Simulation summary

crystal; symmetry; method; remark; magnetic moment [μB per formula unit]
rock-salt ytterbium arsenide; -; r2SCAN-L; -; 0.00
RhIr3P2; I4_1md, No. 109; r2SCAN; -; 0.00
Ti2CoIrP2; Pmc21; r2SCAN; -; 0.00
Ba4AgCu3S4F4; P-42m, No. 111; HSE06; -; 0.00
NaLiMo2O2Br2F8; P-1, No. 2; r2SCAN+rVV10; -; 0.00
Sc2BiSe; R-3m, No. 166; r2SCAN; -; 0.00
Mg2Zn5Al2O14H14Br4Cl2F4; P-1, No. 2; r2SCAN+rVV10; -; 0.00
aluminum orthophosphate; P2, No. 3; r2SCAN; -; 0.00
Co3VO6; R3, No. 146; r2SCAN+U; -; 0.00
Fr5I3BrCl; R3m; r2SCAN+rVV10; -; 0.00
MgAu2RhO4; P2/m; r2SCAN; the magnetic order is undecided; 0.37
SrRhZn; P4/nmm, No. 129; r2SCAN+rVV10; -; 0.00
EuAmZr2O7; Imma, No. 74; r2SCAN; -; 12.00
K2Ni2F9; P1; r2SCAN+U; -; 1.00
MnNi5Zn6; Immm, No. 71; rMS-RPBEl; -; 3.60
Fe2CoPd; P4/mmm, No. 123; PBEsol; another spin order may be lower; 7.69